Computed values

Task: estimate the LDA+U result for W2TiVO8 (Cmmm) (remark: not the ground state).
Answer: net moment 2.60 μB per formula unit

Q: What does r2SCAN give for GdNb3WC5 (R3m)?
A: The magnetic moment is 6.95 μB per formula unit.

Task: estimate the PBE result for Fe3CoB4 (Pm) (remark: other calculations of this phase find no net moment).
Answer: total spin moment per formula unit 3.31 μB

Q: What does r2SCAN+rVV10 give for Ge2Ta2O7 (Cmc21)?
A: The magnetic moment is 0.00 μB/formula unit.